At the SOGGA level, Y3Ag2 (space group Cmmm, #65) shows a near-Fermi-level density of states (DOS, window half-width ≈ 0.2 eV) of 0.932 states/eV per atom.
At the r2SCAN meta-GGA level, Nb8Ir (space group I4/mmm, #139) shows a near-Fermi-level density of states (DOS, window half-width ≈ 0.2 eV) of 0.840 states/eV per atom.
At the r2SCAN meta-GGA level, CoNiB2 (space group Amm2, #38) (at 12 GPa) shows a near-Fermi-level density of states (DOS, window half-width ≈ 0.2 eV) of 0.461 states/eV per atom, a mean Fermi speed of 3.655 10⁵ m/s, a direction-averaged Drude plasma frequency of 5.160 eV and a direction-averaged resistivity scaling figure of merit (ρ0λ) of 7.820 10⁻¹⁶ Ω m².
At the r2SCAN meta-GGA level, Nb3Mo3SnGe (space group R3) shows a near-Fermi-level density of states (DOS, window half-width ≈ 0.2 eV) of 0.381 states/eV per atom, a Hill-averaged shear modulus GH of 107.0 GPa, a VRH Young's modulus of 274.1 GPa, an elastic stiffness constant C11 of 347.8 GPa, an elastic stiffness constant C12 of 135.1 GPa and an elastic stiffness constant C13 of 146.6 GPa.
According to rev-vdW-DF2, Hf3Te2 (space group I4/mmm, #139) has a near-Fermi-level density of states (DOS, window half-width ≈ 0.2 eV) of 0.554 states/eV per atom.
According to DFT-LDA, NbTiMoCo (space group P4mm, #99) (on the lattice of HfTiMoCo) has a near-Fermi-level density of states (DOS, window half-width ≈ 0.2 eV) of 0.863 states/eV per atom and a mean Fermi speed of 2.431 10⁵ m/s.
At the r2SCAN meta-GGA level, Rh2CuZn3 (space group Cmmm) (on the lattice of Rh2AgZn3) shows a near-Fermi-level density of states (DOS, window half-width ≈ 0.2 eV) of 0.177 states/eV per atom.
According to SOGGA, Ni3CuAl6 (space group P3m1, #156) has a near-Fermi-level density of states (DOS, window half-width ≈ 0.2 eV) of 0.236 states/eV per atom.
At the r2SCAN+rVV10 level, Ga2SnPbSe2 (space group Cm, #8) (on the lattice of Ga2SnGeSe2) shows a near-Fermi-level density of states (DOS, window half-width ≈ 0.2 eV) of 0.284 states/eV per atom.
According to HSE06 hybrid DFT, V2CSb (space group P63/mmc) (+1.5% biaxial strain in the (0001) plane) has a near-Fermi-level density of states (DOS, window half-width ≈ 0.2 eV) of 0.591 states/eV per atom, an E_strained − E_unstrained of 6.585 meV per atom and a half-trace of the in-plane stress tensor (compression negative) of 5.059 GPa.
According to DFT-LDA, BaPtCu4 (space group P-6m2, #187) has a near-Fermi-level density of states (DOS, window half-width ≈ 0.2 eV) of 0.299 states/eV per atom.
At the WC level, LiFeS2 (space group I41/amd, #141) shows a near-Fermi-level density of states (DOS, window half-width ≈ 0.2 eV) of 0.830 states/eV per atom, a spin polarization P close to the Fermi level of -66.05 % and a largest on-site spin moment of 2.204 μB.
At the r2SCAN meta-GGA level, CaMg2Co (space group Cmcm, #63) shows a near-Fermi-level density of states (DOS, window half-width ≈ 0.2 eV) of 0.657 states/eV per atom.
According to r2SCAN meta-GGA, VNi (space group P4/mmm, #123) has a near-Fermi-level density of states (DOS, window half-width ≈ 0.2 eV) of 0.866 states/eV per atom and a mean Fermi speed of 3.828 10⁵ m/s.
At the HSE06 hybrid DFT level, Lu2ZnNi2 (space group Immm, #71) (-4.5% uniaxial strain along [100]) shows a near-Fermi-level density of states (DOS, window half-width ≈ 0.2 eV) of 0.517 states/eV per atom, an E_strained − E_unstrained of 11.47 meV per atom and an applied uniaxial stress (σ > 0 for tension) of -4.464 GPa.
At the DFT-LDA level, a (100)-oriented surface of LaRuNiGa2 (space group P4/nmm, #129) (8.7 Å film) (remark: doubtful) shows a near-Fermi-level density of states (DOS, window half-width ≈ 0.2 eV) of 0.615 states/eV per atom.
According to HSE06 hybrid DFT, BaCa2Zn2 (space group Cmmm) has a near-Fermi-level density of states (DOS, window half-width ≈ 0.2 eV) of 0.660 states/eV per atom, a Hill-averaged shear modulus GH of 12.27 GPa, a VRH Young's modulus of 30.71 GPa, an isotropic Poisson ratio (VRH) of 0.251, a longitudinal wave speed cL in a polycrystal of 3.336 km/s and an aggregate shear-wave velocity VS of 1.924 km/s.
At the r2SCAN meta-GGA level, a (100)-oriented surface of Ag2SbF8 (space group C2/m, #12) (10.0 Å film) shows a near-Fermi-level density of states (DOS, window half-width ≈ 0.2 eV) of 0.299 states/eV per atom.
According to HISS, Zr2Si (space group I4/mcm, #140) has a near-Fermi-level density of states (DOS, window half-width ≈ 0.2 eV) of 0.363 states/eV per atom.
According to GGA-PBEsol, VW3 (space group P4/mmm) has a near-Fermi-level density of states (DOS, window half-width ≈ 0.2 eV) of 0.394 states/eV per atom, a mean Fermi speed of 7.164 10⁵ m/s, a Hill-averaged shear modulus GH of 135.6 GPa, a VRH Young's modulus of 352.9 GPa, an elastic stiffness constant C11 of 464.3 GPa and an elastic stiffness constant C12 of 222.2 GPa.
According to r2SCAN meta-GGA, Ta3W3Mo (space group R3m, #160) has a near-Fermi-level density of states (DOS, window half-width ≈ 0.2 eV) of 0.612 states/eV per atom.
According to revTPSS, Y6Al2N (space group Fm-3m, #225) (remark: doubtful: the average over energy may be far from the value at the Fermi level itself, and can even change the other way) has a near-Fermi-level density of states (DOS, window half-width ≈ 0.2 eV) of 0.753 states/eV per atom.
At the HSE06 hybrid DFT level, NbAgCu4 (space group F-43m, #216) shows a near-Fermi-level density of states (DOS, window half-width ≈ 0.2 eV) of 0.338 states/eV per atom, a Hill-averaged shear modulus GH of 68.58 GPa, a VRH Young's modulus of 178.4 GPa, an elastic stiffness constant C11 of 226.1 GPa, an elastic stiffness constant C12 of 111.0 GPa and an elastic stiffness constant C44 of 77.10 GPa.
According to GAM, NbWCo3 (space group Cc, #9) has a near-Fermi-level density of states (DOS, window half-width ≈ 0.2 eV) of 0.916 states/eV per atom.
According to HSE06 hybrid DFT, V2MoSi (space group P42/mmc, #131) has a near-Fermi-level density of states (DOS, window half-width ≈ 0.2 eV) of 0.295 states/eV per atom.
At the GGA-PBEsol level, a (101)-oriented surface of Zr3Fe2Rh (space group P4/mmm, #123) (12.0 Å film) shows a near-Fermi-level density of states (DOS, window half-width ≈ 0.2 eV) of 0.798 states/eV per atom, a spin polarization P close to the Fermi level of 21.05 % and a largest on-site spin moment of 0.620 μB.
At the PBEsol+SOC level, Zr2Rh3Si (space group R-3m, #166) shows a near-Fermi-level density of states (DOS, window half-width ≈ 0.2 eV) of 0.663 states/eV per atom.
At the mBEEF level, Ba2Mg3Ga (space group R-3m, #166) shows a near-Fermi-level density of states (DOS, window half-width ≈ 0.2 eV) of 0.821 states/eV per atom.
According to r2SCAN meta-GGA, Au3Sn (space group Fm-3m, #225) has a near-Fermi-level density of states (DOS, window half-width ≈ 0.2 eV) of 0.193 states/eV per atom.
According to TM, TiVGe4 (space group F222) has a near-Fermi-level density of states (DOS, window half-width ≈ 0.2 eV) of 0.414 states/eV per atom.
According to HISS, Co3Si (space group Pm-3m, #221) has a near-Fermi-level density of states (DOS, window half-width ≈ 0.2 eV) of 0.147 states/eV per atom, a spin polarization P close to the Fermi level of 73.73 % and a largest on-site spin moment of 1.720 μB.
At the vdW-DF3-opt2 level, Ba2Sc2P2O (space group I4/mmm, #139) shows a near-Fermi-level density of states (DOS, window half-width ≈ 0.2 eV) of 0.660 states/eV per atom.